crystal, symmetry, theory, unit cell volume [Å³], number of formula units Z
AsF3, Ama2, DFT-LDA, 217.5, 4